First-principles data

NaSr4CuNi4Ga2Te4O24 (space group P-1) by r2SCAN+U -> conventional cell volume 1072 Å³, number of formula units Z 2, volume per atom 13.40 Å³
TiCuB (space group Cmcm) by DFT-LDA -> unit cell volume (Z = 4) 124.1 Å³
AlSe (space group P6_3mc, hexagonal) by DFT-LDA -> unit cell volume (16 atoms) 381.7 Å³
PtCoSi (space group F-43m, cubic) by DFT (PBEsol) -> unit-cell volume (12 atoms) 163.0 Å³, volume per atom 13.59 Å³
GeBiSbSe4 (space group I-4m2, tetragonal) by DFT (PBE) -> volume of the unit cell (Z = 2) 393.2 Å³
HgMg3STe3 (space group R3m, rhombohedral) by DFT (PBEsol) -> cell volume (hexagonal axes) 738.9 Å³, number of formula units Z 3
ZnTe (space group F-43m) by DFT (PBE) -> conventional cell volume 236.0 Å³, number of atoms in the cell 8
gamma-H4NI by HSE06+D3(BJ) -> volume of the unit cell 156.8 Å³, number of atoms in the cell 12
Gd2Pt15Cd3 (space group R-3m) by r2SCAN meta-GGA -> cell volume (hexagonal axes, 60 atoms) 999.0 Å³
HfAl2 (space group P6/mmm, hexagonal) by vdW-DF3-opt2 -> unit cell volume (3 atoms) 52.14 Å³
NbTaSi4 (space group F222) by PET-OMat-S (machine-learned potential) -> volume of the conventional unit cell 354.4 Å³, number of atoms in the cell 24
monoclinic wolframite ScNbO4 by HSE06 hybrid DFT -> unit cell volume (Z = 2) 138.7 Å³
MgHg3S4 (space group P3m1) by vdW-DF-cx -> unit cell volume 203.2 Å³, number of formula units Z 1
WMo (space group Pmmm, orthorhombic) by DFT (PBEsol) -> unit cell volume 124.3 Å³, number of formula units Z 4
Zr3TaN4 (space group Cmmm, orthorhombic) by r2SCAN meta-GGA -> volume of the conventional unit cell 186.2 Å³, number of formula units Z 2
Co2C (space group Pnnm, orthorhombic) by HSE06 hybrid DFT -> conventional cell volume 51.88 Å³, number of formula units Z 2
Pd3AuSn6 (space group R-3m, rhombohedral) by r2SCAN meta-GGA -> unit-cell volume (hexagonal axes, 30 atoms) 666.4 Å³
KY3ThCoNi2C9 (space group Pmn2_1, orthorhombic) by r2SCAN meta-GGA -> conventional cell volume (34 atoms) 493.3 Å³
Mg3HgS2Te2 (space group P3m1, trigonal) by OFR2 -> volume of the unit cell (8 atoms) 221.7 Å³
Y2Mg2N3Cl (space group R-3m, rhombohedral) by r2SCAN meta-GGA -> unit cell volume (hexagonal axes) 347.5 Å³, number of formula units Z 3
RbTlCdBr4 (space group P2_1/m, monoclinic) by r2SCAN+rVV10 -> unit cell volume 493.9 Å³, number of formula units Z 2
V4InSiC2 (space group P-6m2, hexagonal) by HSE06 hybrid DFT -> cell volume V (8 atoms) 96.05 Å³
Ba2TiSiP4 (space group F222, orthorhombic) by r2SCAN meta-GGA -> volume of the conventional unit cell (64 atoms) 1705 Å³
PbZn3Se2Te2 (space group Pm, monoclinic) by DFT (PBEsol) -> conventional cell volume 220.0 Å³, number of atoms in the cell 8, volume per atom 27.50 Å³
NaGaTe2 (space group I4/mcm, tetragonal) by r2SCANh -> conventional cell volume (Z = 4) 465.0 Å³
TaSi (space group Pnma, orthorhombic) by r2SCAN meta-GGA -> cell volume V 121.3 Å³, number of formula units Z 4
NiBi2 (space group C2/m, monoclinic) by SevenNet-0 (machine-learned potential) -> unit cell volume (Z = 4) 287.3 Å³
HfSn2 (space group Cmcm, orthorhombic) by DFT (PBEsol) -> cell volume V 265.2 Å³, number of atoms in the cell 12
MnVBi2 (space group P-3m1, trigonal) by DFT (PBE) -> cell volume V 92.04 Å³, number of atoms in the cell 4
WRh2Al3 (space group P4/mmm, tetragonal) by PET-OMat-S (machine-learned potential) -> unit cell volume (6 atoms) 84.87 Å³
CdZnSSe (space group P3m1, trigonal) by MACE-MPA-0 (machine-learned potential) -> unit cell volume (4 atoms) 100.1 Å³
Ag2BeSiSe4 (space group I-4, tetragonal) by r2SCAN meta-GGA -> unit cell volume 357.3 Å³, number of atoms in the cell 16